We ran r²SCAN+rVV10 on Br4I2TiTl2 (I4/mmm, #139) and found that its ⟨q_Bader⟩(Tl) is 0.72 e, its ⟨q_Bader⟩(Ti) is 1.88 e, its ⟨q_Bader⟩(I) is -0.50 e and its ⟨q_Bader⟩(Br) is -0.58 e.